orthorhombic RbMnScS<sub>3</sub> (#63) was studied in DFT-r2SCAN, where its band centre from the valence band top (filled shells, S 3p) equals -2.50 eV.